Compound & Symmetry & Case & Functional & Remark & Result \\
\hline
Cr3GaC & Cmcm & - & r²SCAN & - & Ga-site V_zz 7.31 ×10²¹ V/m²; electric field gradient asymmetry η at the gallium nucleus 0.52; Ga quadrupolar coupling magnitude 30.2 MHz; highest Ga NQR frequency 15.8 MHz; C-site V_zz 0.77 ×10²¹ V/m²; electric field gradient asymmetry η at the carbon nucleus 0.56 \\
MgAl2O4 & Cmcm & Li on Mg's site & DD-RSH-CAM & further charges may be stable & acceptor ionization energy (0/1-) 2.17 eV; E_c − ε(0/1-) 6.93 eV \\
Bi₂SeS₂ & Pnma & - & AMSET without the carriers' screening of phonons (r2SCAN's bands fitted to HSE06's, with spin-orbit coupling) & - & μ_h (AMSET, 900 K) 2 cm2/V·s; peak thermoelectric power factor (PF) for holes calculated with AMSET at 900 K 4.9 μW/(cm K²); Seebeck coefficient calculated with AMSET at 900 K and a hole concentration of 10¹⁹ cm⁻³ 522 μV/K; p-type zT_max at 900 K for an assumed κ_lat 0.36; hole mobility μ_h at 900 K along the second-highest-mobility axis (AMSET) 2 cm2/V·s; Fröhlich scattering rate for holes in the pristine material at 900 K 545.8 per ps \\
trigonal SrZn₂As₂(0001)/cubic InP(111)B interface & - & - & r2SCAN+rVV10 with HSE06 band edges & - & valence band step from the substrate to the film 0.123 eV; conduction band step from the substrate to the film -0.171 eV \\
Ga₂GeBr₆Cl₂ & P3̄ & - & r2SCAN+rVV10 & - & electron density-of-states effective mass 0.55 m₀; effective density of states in the conduction band at room temperature 1e+19 cm^-3; energy separation to the next conduction band 0.76 eV; hole effective mass 2.8 m₀; density-of-states mass m_d* for holes 7.9 m₀; N_V (300 K) 5.6e+20 cm^-3 \\
Rb₂Te₂Se₃ & C2/m & - & r2SCAN+rVV10 & - & real dielectric function ε_1(633 nm) 2.6; imaginary dielectric function ε_2(633 nm) 6.2 \\
cesium copper gold bromide Cs₂CuAuBr₆ & I4/mmm & K substituting for Cs (KCs), 1 in 8 & HSE06 & - & theoretical maximum bandgap in the neighbourhood of the Fermi energy 2.084 eV; theoretical occupied-unoccupied gap 1.496 eV \\
Hf-Mn-Zn compound Hf₂MnZn & P4/mmm & - & r²SCAN & - & D(E_F) with spin-orbit interaction 0.74 per eV per atom; atomisation energy per atom including spin-orbit effects 4.30 eV/atom \\
titanium tantalum germanide Ti₂TaGe₂ & P4/mbm & - & PBEsol & - & bulk modulus B 166 GPa \\
tin oxide Sn₃O₄ & P2₁/c & - & LDA & - & lowest zone-center optical phonon frequency (negative if imaginary) 79.58 1/cm \\
ordered Cd₀.₅Zn₀.₅Se₀.₈₇₅Te₀.₁₂₅ & P3m1 & - & r²SCAN & - & volume 26.5 A^3/atom \\
barium aluminum niobium oxide Ba₂AlNbO₆ & Fm3̄m & neutral Ba vacancy (VBa), Ba-rich & r²SCAN & - & formation enthalpy 9.54 eV \\
MgHgSn2P4 & I-4 & - & r2SCAN+rVV10 & - & gravimetric heat capacity at constant volume (298 K) 0.305 kJ/(kg K) \\
vanadium cadmium oxide V₄Cd₅O₁₂ & C2/c & on the lattice of V4Mn5O12 & r²SCAN & - & ⟨d_NN⟩ 1.941 angstrom; mean first-shell distance at the Cd site 2.152 angstrom \\
thallium rubidium selenide TlRbSe & F4̄3m & - & PBEsol+D3(BJ) & - & theoretical E_gap 1.19 eV \\
CaTe₃O₈ & C2/c & S substituting for O (SO), site 8f at 0.1 0.24 0.12, in the growth that favours it most & r2SCAN with HSE06 band edges & further charges may be stable & formation energy E_f of the defect with charge +2 for a Fermi level at the top of the valence band 2.91 eV; formation energy E_f of the defect with charge 0 for a Fermi level at the top of the valence band 4.93 eV \\
La₂PSe & R3̄m & - & HSE06 & - & theoretical E_gap 0.00 eV \\
HfTiSiGe & P21/m & - & r²SCAN & - & theoretical E_gap 0.00 eV \\
barium zirconium oxide BaZrO₃ & R3̄c & Al substituting for Zr (AlZr), in the growth that favours it most & r2SCAN with HSE06 band edges & - & formation energy E_f of the defect with charge +3 for a Fermi level at the top of the valence band 1.11 eV; formation energy E_f of the defect with charge +1 for a Fermi level at the top of the valence band 0.97 eV; formation energy E_f of the defect with charge 0 for a Fermi level at the top of the valence band 1.77 eV; formation energy E_f of the defect with charge -1 for a Fermi level at the top of the valence band 2.70 eV \\
MgZn2S3 & Cmc21 & - & r²SCAN & without LO-TO splitting & highest-frequency Γ mode without LO–TO splitting 353 1/cm \\
ZnCu₂GeSe₂S₂ & Pmn2₁ & Zn vacancy (VZn) & r2SCAN with HSE06 band edges & - & acceptor ionization energy (0/1-) 0.06 eV; E_c − ε(0/1-) 1.40 eV; ε(1-/2-) − E_v 0.23 eV; E_c − ε(1-/2-) 1.22 eV \\
CoPd2Pt9 & P4/mmm & - & r²SCAN & - & volume 14.9 A^3/atom \\
Zr3Cu4Si4 & Immm & - & r²SCAN & - & Fermi-level DOS projected onto Zr 4d orbitals (per eV per Zr atom) 1.09; Fermi-level DOS projected onto Cu 3d orbitals (per eV per Cu atom) 0.10; Fermi-level DOS projected onto Si 3p orbitals (per eV per Si atom) 0.13 \\
I-42d CuInS2(110) on Fm-3m Mg2Ge(110) & - & - & r2SCAN+rVV10 & - & ideal work of separation (W_sep) 1.05 J/m^2; shortest distance across the interface 2.36 angstrom; dipole potential step across the interface 0.65 eV \\
Pd-Zn compound Pd₃Zn & Pm3̄m & +0.75% biaxial strain in the (001) plane & HSE06 & - & lowest zone-center optical phonon frequency (negative if imaginary) 127.3 1/cm \\
Sb4Te3 & R-3m & - & r2SCAN+rVV10 & - & E_form of the lowest-energy stoichiometric antisite pair 0.26 eV \\
Ag₈GeS₆ & Pna2₁ & - & r²SCAN & - & Ge-site V_zz 1.49 ×10²¹ V/m²; electric field gradient asymmetry η at the germanium nucleus 0.48; Ge quadrupolar coupling magnitude 7.04 MHz; highest Ge NQR frequency 1.15 MHz \\
C₉H₃N₃ & P2₁ & - & r2SCAN+rVV10 & - & E above hull 385 meV/atom; cohesive energy of the solid 5.78 eV/atom; ρ 1.33 g/cm^3 \\
Gd(SeO3)Cl & Pnma & - & r²SCAN & - & highest phonon frequency ω_max 897 1/cm; highest long-wavelength LO phonon frequency ω_LO 897 1/cm; mean phonon frequency 297 1/cm; θ_D (from mean phonon frequency) 569 K; width of the widest forbidden frequency range between phonon bands 106 1/cm; zero-point energy (ZPE) 55.2 meV/atom \\
lithium niobium oxide LiNbO₂ & P6₃/mmc & +2% biaxial strain in the (10-10) plane, other dimensions held & PBEsol & - & lowest zone-center optical phonon frequency (negative if imaginary) 58.08 1/cm; average ε_∞ 8.566; directionally averaged long-wavelength refractive index 2.927 \\
bismuth chromium hafnium oxide BiCrHfO₆ & P4₂nm & - & r2SCAN+U & - & hole effective mass in the ab plane 10 m₀; m_h* (∥ c) 34 m₀ \\
Sr2ZnSbP & Cmc21 & holes & HSE06 + spin-orbit coupling & - & (S²σ/τ)_max at room temperature 2.9 ×10¹⁰ W/(m K² s); (S²σ/τ)_max at T = 600 K 7.9 ×10¹⁰ W/(m K² s); (S²σ/τ)_max at T = 900 K 14 ×10¹⁰ W/(m K² s) \\